DFT results

KAgSiF<sub>6</sub> [P312, #149] was studied in DFT-PBEsol, where its C<sub>33</sub> equals 22.69 GPa, its C<sub>44</sub> equals 9.23 GPa, its VRH Poisson's ratio equals 0.344, its isotropic aggregate V<sub>P</sub> equals 3.380 km/s, its isotropic aggregate V<sub>S</sub> equals 1.649 km/s and its θ<sub>D</sub> from the mean sound velocity equals 218.5 K. NaNbS<sub>2</sub> [P-6m2, #187] was studied in DFT-PBEsol, where its C<sub>33</sub> equals 151.3 GPa, its C<sub>44</sub> equals 31.65 GPa, its VRH Poisson's ratio equals 0.261, its isotropic aggregate V<sub>P</sub> equals 5.835 km/s, its isotropic aggregate V<sub>S</sub> equals 3.320 km/s and its θ<sub>D</sub> from the mean sound velocity equals 422.6 K.